First-principles data

Task: estimate the DFT (r2SCAN) result for α-ditantalum carbide in P-3m1.
Answer: absorptive part ε2 of the interband dielectric function averaged from 800 to 2500 nm 34

Task: estimate the DFT (r2SCAN) result for As2 Rh1 Ru1 Sr1 in I-4m2.
Answer: absorptive part ε2 of the interband dielectric function averaged from 800 to 2500 nm 15

Q: What does DFT (r2SCAN) give for As1 Hf1 Pt5 in P4/mmm?
A: The absorptive part ε2 of the interband dielectric function averaged from 800 to 2500 nm is 36.